Calculated properties

compound & symmetry & method & remark & result \\
\hline
Zn$_4$Ti$_3$Zr & P4mm, No. 99 & PBEsol & - & cell volume 126.6 Å³; number of formula units Z 1; volume per atom 15.83 Å³ \\
VLi$_2$KSi$_4$O$_{12}$ & C2, No. 5 & r2SCAN & - & cell volume V (40 atoms) 462.4 Å³ \\
B2 PdTi & Pm$\bar{3}$m, No. 221 & r²SCAN-L & - & cell volume (Z = 1) 31.75 Å³ \\
Ir$_3$Ca$_5$S$_{12}$ & P$\bar{6}$2m, No. 189 & r2SCAN & - & conventional cell volume (Z = 1) 406.3 Å³; volume per atom 20.32 Å³ \\
PuGe2 & P6/mmm & r2SCAN & not the ground state; doubtful: the cell isn't fully relaxed & cell volume 63.71 Å³; number of atoms in the cell 3 \\
NiTe$_2$ & Pa$\bar{3}$, No. 205 & r2SCAN & - & unit cell volume 270.8 Å³; number of atoms in the cell 12 \\
Ta$_2$FeScO$_8$ & Imm2, No. 44 & PBE & - & volume of the conventional unit cell 283.7 Å³; number of formula units Z 2 \\
TlLa$_2$H$_2$ & I4/mmm, No. 139 & r2SCAN & - & cell volume (Z = 2) 215.0 Å³ \\
Hf2ZrS2Te4 & C2/m & r²SCAN+D3(BJ) & - & cell volume V 513.9 Å³; number of formula units Z 2 \\
SnNa$_2$S$_3$ & Cc, No. 9 & PBEsol & - & volume of the unit cell 581.0 Å³; number of atoms in the cell 24; volume per atom 24.21 Å³ \\
Zr15SnO32 & P1 & r2SCAN & - & unit cell volume 566.9 Å³; number of atoms in the cell 48 \\
Nb$_2$Pd$_3$Se$_8$ & Pbam, No. 55 & PBEsol & - & unit cell volume 573.8 Å³; number of atoms in the cell 26 \\